Compound & Symmetry & Method & Result \\
\hline
La$_3$Mg$_4$Cd$_4$ & R$\bar{3}$m, No. 166 & r2SCAN & unit cell volume (hexagonal axes, 33 atoms) 873.8 Å³; volume per atom 26.48 Å³ \\
NiV(OH)$_6$ & P1, No. 1 & r²SCAN+U+rVV10 & unit cell volume 99.40 Å³; number of formula units Z 1; volume per atom 7.100 Å³ \\
TiNbSi$_4$ & I4/mmm, No. 139 & MACE-MPA-0 (machine-learned potential) & unit cell volume 197.9 Å³; number of formula units Z 2; volume per atom 16.49 Å³ \\
Co$_3$Sn$_3$As$_4$ & P2$_1$/c, No. 14 & r²SCAN+rVV10 & unit cell volume 697.2 Å³; number of atoms in the cell 40 \\
Ca$_5$Cd & C2/m, No. 12 & PET-OMat-S (machine-learned potential) & unit cell volume (Z = 2) 453.1 Å³; volume per atom 37.76 Å³ \\
MnRhBi$_3$ & Cmmm, No. 65 & r²SCAN+rVV10 & unit cell volume (Z = 4) 500.6 Å³ \\
CeRuBiO & P4/nmm, No. 129 & HSE06 & unit cell volume 162.1 Å³; number of atoms in the cell 8 \\
GePtO$_4$ & Cmmm, No. 65 & PBEsol & unit cell volume 121.3 Å³; number of formula units Z 2; volume per atom 10.11 Å³ \\
HfSn$_2$ & P6$_2$22, No. 180 & r2SCAN & unit cell volume 200.4 Å³; number of formula units Z 3; volume per atom 22.27 Å³ \\
CdNiO$_2$ & Fd$\bar{3}$m, No. 227 & r²SCAN+U & unit cell volume 704.6 Å³; number of formula units Z 16 \\
Sn$_2$PtS$_3$Se$_3$ & Cm, No. 8 & rVV10 & unit cell volume 426.2 Å³; number of atoms in the cell 18 \\
W4C2SiGe & P-6m2 & HSE06 & unit cell volume (8 atoms) 103.7 Å³ \\